Calculated properties

Compound & Space group & Theory & Remark & Result \\
\hline
cubic Co$_{4}$MgZr & F$\bar{4}$3m & DFT-r2SCAN & - & net magnetic moment 5.3 μB per formula unit \\
IrCo4 & I4/m & TASK & - & total spin moment per formula unit 8.45 μB \\
hexagonal AlCd & P6$_{3}$/mmc & r2SCAN+rVV10 & - & total spin moment per formula unit 0.00 μB \\
Pb2ZnReO6 & I4/m & WC & - & total magnetic moment 0.45 μB per formula unit \\
monoclinic C$_{2}$TeTh$_{2}$ & C2/m & DFT-HSE06 & - & magnetic moment per formula unit 0.00 μB \\
tetragonal Ni$_{2}$Se$_{4}$W & I$\bar{4}$2m & r2SCAN+rVV10 & - & total magnetic moment 0.00 μB per formula unit \\
tetragonal PrRuSi & P4/nmm & DFT-HSE06 & other calculations of this phase find no net moment & magnetic moment per formula unit 2.43 μB \\
cubic EuO & Fm$\bar{3}$m & HSE06+D3 & - & total spin moment 7.0 μB/formula unit \\
tetragonal CuFeS$_{2}$ & I$\bar{4}$2d & optB88-vdW & in its own antiferromagnetic order & total magnetic moment 0.00 μB per formula unit \\
monoclinic FeGe$_{2}$O$_{8}$Ta & Pm & r2SCAN+U & - & net moment 0.00 μB/formula unit \\
orthorhombic In$_{3}$Lu$_{2}$ThY$_{2}$ & Cmcm & DFT-r2SCAN & the magnetic order is undecided & net moment per formula unit 0.30 μB \\
CdCl2-type Cl$_{2}$Ni & R$\bar{3}$m & mBJ & other calculations of this phase find no net moment & net moment 2.00 μB/formula unit \\
monoclinic Ag$_{5}$Li$_{7}$S$_{6}$ & C2 & r2SCAN+rVV10 & - & total spin moment per formula unit 0.00 μB \\
tetragonal Fe$_{14}$Ga$_{4}$IrRu$_{4}$Te$_{4}$ & P4/mmm & DFT-r2SCAN & - & net magnetic moment 43.47 μB/formula unit \\
monoclinic H$_{6}$Na$_{3}$V & P2$_{1}$/c & r2SCAN+rVV10 & the magnetic order is undecided & net magnetic moment 2.0 μB/formula unit \\
CsBeF3 & Cmc21 & r2SCAN0 & - & net magnetic moment per f.u. 0.00 μB \\